crystal	space group	system	method	remark	result
moskvinite-(Y) (YNa2KSi6O15)	-	point defect V_Na, in the growth that favours it most	r²SCAN with HSE06 band edges	further charges may be stable	midgap formation energy 0.57 eV
MoO2F	Imma	-	DFT (r2SCAN)	-	minimum plasma energy over polarizations 3.33 eV; second-largest principal plasma energy ħω_p as a fraction of the largest 1; solar absorptivity of a planar surface 39 %; daylight transmittance at a film thickness of 200 nm 2 %; negative of the ratio of the real to the imaginary part of the permittivity at 555 nm 0.19; R(555 nm) 48 %
SrSnS3	Pnma	carriers: electrons, per-atom: 0.1	DFT (r2SCAN)	-	T_c at 0.1 e/atom electron doping (r2SCAN) 11.4 K; superconducting critical temperature T_c at an electron doping of 0.1 per atom (anisotropic theory, r2SCAN) 12.4 K; r2SCAN λ_ep at 0.1 e⁻/atom doping 0.93; logarithmic average phonon frequency ω_log at a doping of 0.1 electrons per atom in r2SCAN 15.9 meV
Sc2Zn5Ga	Cmcm	-	DFT (r2SCAN)	-	electron occupation of the 4p subshell per gallium atom 3.2; occupied Ga 4p band center relative to the Fermi level -2.33 eV
C18H30Ni2O24Zn	C2	-	r²SCAN+U+rVV10	-	electron occupation of the 3d subshell per zinc atom 10; occupied Zn 3d band center relative to the valence band maximum -4.30 eV; electron occupation of the 3d subshell per nickel atom 8.2; occupied Ni 3d band center relative to the valence band maximum -2.10 eV; electron occupation of the 1s subshell per hydrogen atom 0.4; occupied H 1s band center relative to the valence band maximum -6.98 eV
ZnAl2S4	I-4	-	DFT (r2SCAN)	-	root-mean-square displacement of Zn along one axis at 0 K 0.048 Å; root-mean-square displacement of Al along one axis at 0 K 0.052 Å; root-mean-square displacement of S along one axis at 0 K 0.052 Å
CrSc2C3	Pbam	-	DFT (r2SCAN)	-	ω_p 2.72 eV; root mean square (RMS) electron velocity on the Fermi surface 3.08 ×10⁵ m/s; ρ_0 × λ 21.4 ×10⁻¹⁶ Ω m²; min. plasma freq. 1.74 eV; largest principal plasma frequency 3.91 eV; resistivity–mean free path product along the best axis 10.9 ×10⁻¹⁶ Ω m²
C18H14ClF3O2	P21	-	r²SCAN+rVV10	-	electron effective mass for density of states calculations 2.8 m_e; effective density of states in the conduction band at 300 K 1.2e+20 per cm³; splitting between the lowest and second-lowest conduction bands 0.13 eV; m_h* 13 m_e; valence band DOS mass 7.1 m_e; N_v at 300 K 4.8e+20 per cm³